First-principles data

MnNi₃Ga₂ [P4/mmm] | DFT (r2SCAN) | unscreened plasma energy of free electrons 4.98 eV | least unscreened plasma energy over polarisations 2.71 eV | lowest plasmon 15.91 eV | plasmonic quality −ε1/ε2 at 633 nm 0.24 | sunlight absorbed by an opaque piece 40 % | daylight through a 10 nm film 37 %
Mg7In2Ga [P3m1] | DFT (r2SCAN) | unscreened plasma energy of free electrons 4.60 eV | least unscreened plasma energy over polarisations 4.12 eV | lowest plasmon 11.43 eV | sunlight absorbed by an opaque piece 35 % | daylight through a 10 nm film 7 % | width of hyperbolic range 0.00 eV